Computed values

At the r²SCAN + SOC level, n-type carriers in Na2SO4-III shows a Seebeck coefficient S at T = 900 K and doping concentration 1e+18 cm⁻³ of -554 μV K⁻¹, a Seebeck coefficient S at T = 900 K and doping concentration 1e+19 cm⁻³ of -357 μV K⁻¹ and a Seebeck coefficient S at T = 900 K and doping concentration 1e+20 cm⁻³ of -172 μV K⁻¹.
According to HSE06 + SOC, holes in the valence band of ZnGeSe2 [P3m1, No. 156] has a Seebeck coefficient S at T = 900 K and doping concentration 1e+18 cm⁻³ of 675 μV K⁻¹, a Seebeck coefficient S at T = 900 K and doping concentration 1e+19 cm⁻³ of 477 μV K⁻¹, a Seebeck coefficient S at T = 900 K and doping concentration 1e+20 cm⁻³ of 283 μV K⁻¹ and a Seebeck coefficient S at T = 900 K and doping concentration 1e+21 cm⁻³ of 115 μV K⁻¹.
At the r²SCAN + SOC level, n-type carriers in W2Se3S [P-6m2, No. 187] (remark: The undoped crystal's own electrons and holes change the coefficient by 10 μV/K or more up to 10¹⁸ per cm³ at 600 K and up to 10¹⁹ at 900 K, and the second set's often at heavier doping and lower temperature too. Those values hang on the gap, and on giving electrons and holes the same relaxation time. r2SCAN usually makes a gap too narrow. HSE06 gives these bands a gap of 0.77 eV) shows a Seebeck coefficient S at T = 900 K and doping concentration 1e+18 cm⁻³ of -117 μV K⁻¹, a Seebeck coefficient S at T = 900 K and doping concentration 1e+19 cm⁻³ of -281 μV K⁻¹ and a Seebeck coefficient S at T = 900 K and doping concentration 1e+20 cm⁻³ of -153 μV K⁻¹.
According to HSE06 + SOC, holes in MgHgTe2 [Pmn21] has a Seebeck coefficient S at T = 900 K and doping concentration 1e+18 cm⁻³ of 623 μV K⁻¹, a Seebeck coefficient S at T = 900 K and doping concentration 1e+19 cm⁻³ of 427 μV K⁻¹, a Seebeck coefficient S at T = 900 K and doping concentration 1e+20 cm⁻³ of 236 μV K⁻¹ and a Seebeck coefficient S at T = 900 K and doping concentration 1e+21 cm⁻³ of 78 μV K⁻¹.
At the r²SCAN + SOC level, holes in the valence band of TaY3O7 [P-1, No. 2] shows a Seebeck coefficient S at T = 900 K and doping concentration 1e+18 cm⁻³ of 826 μV K⁻¹, a Seebeck coefficient S at T = 900 K and doping concentration 1e+19 cm⁻³ of 628 μV K⁻¹, a Seebeck coefficient S at T = 900 K and doping concentration 1e+20 cm⁻³ of 430 μV K⁻¹ and a Seebeck coefficient S at T = 900 K and doping concentration 1e+21 cm⁻³ of 234 μV K⁻¹.
According to HSE06 + SOC, holes in thortveitite-type Mg2As2O7 [C2/m] has a Seebeck coefficient S at T = 900 K and doping concentration 1e+18 cm⁻³ of 818 μV K⁻¹, a Seebeck coefficient S at T = 900 K and doping concentration 1e+19 cm⁻³ of 620 μV K⁻¹, a Seebeck coefficient S at T = 900 K and doping concentration 1e+20 cm⁻³ of 422 μV K⁻¹ and a Seebeck coefficient S at T = 900 K and doping concentration 1e+21 cm⁻³ of 231 μV K⁻¹.
At the r²SCAN + SOC level, holes in the valence band of Nb2Sn2O7 [C2/m, No. 12] shows a Seebeck coefficient S at T = 900 K and doping concentration 1e+18 cm⁻³ of 664 μV K⁻¹, a Seebeck coefficient S at T = 900 K and doping concentration 1e+19 cm⁻³ of 466 μV K⁻¹, a Seebeck coefficient S at T = 900 K and doping concentration 1e+20 cm⁻³ of 272 μV K⁻¹ and a Seebeck coefficient S at T = 900 K and doping concentration 1e+21 cm⁻³ of 109 μV K⁻¹.
At the HSE06 + SOC level, holes in the valence band of ZrYF7 [P21, No. 4] (remark: The holes are so heavy that they may hop rather than move in bands, which the calculation assumes) shows a Seebeck coefficient S at T = 900 K and doping concentration 1e+18 cm⁻³ of 844 μV K⁻¹, a Seebeck coefficient S at T = 900 K and doping concentration 1e+19 cm⁻³ of 646 μV K⁻¹, a Seebeck coefficient S at T = 900 K and doping concentration 1e+20 cm⁻³ of 448 μV K⁻¹ and a Seebeck coefficient S at T = 900 K and doping concentration 1e+21 cm⁻³ of 252 μV K⁻¹.